Computed values

When PbVGe2 (P3m1, trigonal) is calculated with r²SCAN (remark: another spin order may be lower), the total magnetic moment per formula unit is 2.35 μB.
We ran PBEsol on Co3Ni8 (C2/m) and found that its total magnetic moment per formula unit is 10.12 μB.
We ran r²SCAN on Rb16W7O29 (P1) and found that its total magnetic moment is 0.00 μB per formula unit.
We ran r2SCAN+rVV10 on ZnVB4C16N16 (P-3m1, trigonal) and found that its magnetic moment per formula unit is 0.00 μB.
When CoSeO4·5H2O (P-1, triclinic) is calculated with r2SCAN+U+rVV10, the magnetic moment is 3.00 μB/formula unit.
When SrInCrO4 (I4mm, tetragonal) is calculated with rSCAN (remark: not the ground state), the total magnetic moment is 3.00 μB/formula unit.
We ran r²SCAN on V3Rh2 (I4/mmm, tetragonal) and found that its magnetic moment is 0.00 μB per formula unit.
When ThNBr (P4/nmm, tetragonal) is calculated with HSE06+D3, the net magnetic moment is 0.00 μB/formula unit.
When Bi2Ti2O7 (P3_1, trigonal) is calculated with r²SCAN, the total magnetization is 0.00 μB per formula unit.
We ran r²SCAN on Ba3Sr2In5Bi (P-6m2, hexagonal) and found that its net magnetic moment is 0.00 μB per formula unit.
When PrMg2Ni8Pd (R-3m, rhombohedral) is calculated with r²SCAN (remark: 4f moments left out), the total magnetization is 3.22 μB per formula unit.
When AgTaSe2 (P6_3/mmc, hexagonal) is calculated with HSEsol, the magnetic moment is 0.00 μB/formula unit.
When TlF3 (Pnma, orthorhombic) is calculated with r²SCAN, the total magnetic moment per formula unit is 0.00 μB.
When Tl2RuCl2Br4 (C2/m, monoclinic) is calculated with r²SCAN (remark: another spin order may be lower), the net moment per formula unit is 2.00 μB.
When Ti2Mn3Al (Cmmm, orthorhombic) is calculated with PBEsol (remark: another spin order may be lower), the net moment is 3.48 μB/formula unit.
When thortveitite-type In2Si2O7 is calculated with HSE06, the total magnetic moment is 0.00 μB per formula unit.